Computed values

r²SCAN run on La2Ni4Ga3Ge in P-4m2 finished: plasma frequency ω_p = 3.87 eV, √⟨v_F²⟩ = 3.86 ×10⁵ m/s, product of resistivity and mean free path = 13.4 ×10⁻¹⁶ Ω m², minimum plasma frequency = 2.73 eV, max. plasma freq. = 4.32 eV, electrical resistivity times electron mean free path (ρ·λ) for transport along the best axis = 10.7 ×10⁻¹⁶ Ω m²
r²SCAN run on Li2Sr2Mg15 in R-3m, (11-20) surface plane finished: surface energy γ = 0.70 J/m2
r²SCAN run on SrHgO2 in R-3m, 600 K finished: 50% thermal conductivity accumulation frequency = 39 cm-1, 90% thermal conductivity accumulation frequency = 125 cm-1
r²SCAN-L run on PbSi5 in P21/m (remark: doubtful: it includes the strain energy of another functional's geometry) finished: formation enthalpy = 0.22 eV atom⁻¹
r²SCAN run on Sc4SiTe in C2/c finished: average Bader charge of Sc = 0.98 e, average Bader charge of Si = -2.18 e, average Bader charge of Te = -1.72 e
r²SCAN+rVV10 shifted to the HSE06 gap run on YMgAlSe4 in Imma finished: theoretical absorption onset relative to the band gap = 1.09 eV, absorption threshold for vertical transitions at α = 10 μm⁻¹ = 3.37 eV, α_dir(589 nm) = 0.82 per μm, maximum theoretical PV efficiency for a 0.5-micrometer-thick absorber (direct absorption only) = 18.6 %
HSE06 run on Na2InCrS4 in P2/m finished: theoretical lowest direct bandgap = 2.72 eV
r²SCAN run on alpha-Ti2Be17 finished: titanium 3d occupation number per atom = 2.8, Ti 3d-band center vs. E_F (occupied states) = -1.72 eV
r²SCAN run on ilmenite MgSnO3, 600 K finished: median free path ℓ of the phonons that carry heat = 34 nm, median group velocity of heat-carrying phonons = 3.7 km/s, median relaxation time of heat-carrying phonons = 8.2 ps
HSE12s run on HfTe in P-6m2, at 4 GPa finished: DOS near E_F (about ±0.2 eV) = 0.085 states/eV per atom
HSE06 + spin-orbit coupling run on Bi4GeS7 in Cm, electrons finished: thermoelectric power at 600 K and a carrier density of 1e+18 cm⁻³ = -406 μV K⁻¹, thermoelectric power at 600 K and a carrier density of 1e+19 cm⁻³ = -239 μV K⁻¹, thermoelectric power at 600 K and a carrier density of 1e+20 cm⁻³ = -89 μV K⁻¹
r²SCAN run on NiPtGa6 in C2/m finished: bandwidth of hyperbolic dispersion = 0.00 eV, average interband contribution to Im(ε) in the 800–2500 nm range = 48
r²SCAN+U run on SrLa2Fe3O9 in P21/c finished: formation enthalpy = -2.64 eV atom⁻¹
strained cells' levels (r²SCAN, without spin-orbit coupling) run on ordered Sn0.5Ge0.5Te in R3m finished: deformation potential constant E_1 for electrons = 2.5 eV
r²SCAN, with independent particles run on half-Heusler TiNiSb finished: k_film(365 nm) = 2.41, index of refraction of the film at 365 nm = 3.08
HSE06 run on Mn2Co3Al in Cmmm, +0.75% biaxial strain parallel to (100) finished: theoretical energy gap = 0.00 eV